Ca(OH)Br [C2/m] was studied in r2SCAN+rVV10, where its formation energy equals -2.21 eV per atom.

K3Dy2YO6 [C2/m] was studied in r²SCAN, where its formation energy equals -3.03 eV per atom.

Sr2ZnReO6 [P21/c] was studied in r²SCAN, where its mean spins with what they induce (Re) equals 1 μB.

The (010) surface of LiBS2O8 [Pc] (ending in half a plane of O over O, O, LiO, S, S, B, O, O, O, O, O, O, O, O, B, S, S, LiO, O, O, 2 O and O, from the bulk band edges) was studied in r²SCAN, where its surface electron affinity equals 2.33 eV.

Li4WO5 [P-1] was studied in r²SCAN, where its nearest neighbours (W–O) equals 1.83 Å and its nearest neighbours (Li–O) equals 2.03 Å.

Within r2SCAN+rVV10, MgIn4Bi2 [Cmmm] is found to have an electrons per atom (filled shells, In 5s) of 1.3, a band centre from the Fermi level (filled shells, In 5s) of -4.90 eV, an electrons per atom (filled shells, In 5p) of 1.9, an electrons per atom (filled shells, Bi 6s) of 1.8, a band centre from the Fermi level (filled shells, Bi 6s) of -10.67 eV and an electrons per atom (filled shells, Bi 6p) of 3.3.

Within r2SCAN+rVV10, CsTlGa2I8 [P-3] is found to have a formation energy of -0.82 eV per atom.

Be2CdZn3Te6 [P3m1] was studied in HSE06, where its theoretical band gap equals 2.20 eV.